{"compound": "CsRbLa2O4", "space_group": "P-6m2", "system": "(0001)-plane biaxial strain: +1.5%", "method": "DFT-PBEsol", "remark": "without LO-TO splitting", "ω_max(Γ) [1/cm]": 412}
{"compound": "BaCuIn3", "space_group": "Pm-3m", "method": "SOGGA", "frequency of the lowest Γ-point optical mode (negative values denote imaginary frequencies) [1/cm]": -52.44}
{"compound": "ScNiRhSi3", "space_group": "I4/mmm", "method": "DFT-r2SCAN", "silicon 3p occupation number per atom": 2.9, "occupied Si 3p band centre relative to E_F [eV]": -4.00}
{"compound": "WVGeSi3", "space_group": "Cm", "method": "PET-OMAD-S (machine-learned potential)", "G_VRH [GPa]": 146.8, "E_VRH [GPa]": 349.0, "Voigt-Reuss-Hill Poisson ratio ν_VRH": 0.189, "polycrystalline longitudinal sound velocity [km s⁻¹]": 6.867, "transverse elastic wave velocity in the polycrystal [km s⁻¹]": 4.254, "Debye temperature derived from elastic moduli [K]": 588.5}
{"compound": "BaSrBr4", "space_group": "P21/m", "method": "diffusion Monte Carlo on cohesion (with LDA's fixed nodes)", "DMC cohesive energy [eV/atom]": 4.12}
{"compound": "a-Ta0.71Ti0.23Ba0.06O2.29", "method": "r²SCAN+rVV10", "remark": "a learned potential made the glass", "Cahill–Pohl κ_min at room temperature [W/m·K]": 0.78, "high-temperature limit of the Cahill-Pohl minimum thermal conductivity [W/m·K]": 0.84, "longitudinal acoustic (LA) sound velocity v_LA [km s⁻¹]": 4.13, "shear sound velocity [km s⁻¹]": 2.29}
{"compound": "SnGeO4", "space_group": "I41md", "method": "DFT-r2SCAN", "theoretical electronic band gap [eV]": 1.92}
{"compound": "FePb3SeTe3", "space_group": "R3m", "method": "r²SCAN+rVV10", "remark": "not the ground state; doubtful: the run may have ended in a false, metastable or unconverged electronic or spin state", "electronic DOS in a window of about ±0.2 eV centered on the Fermi energy [states/eV per atom]": 0.414, "spin polarisation in the vicinity of the Fermi level [%]": -97.04}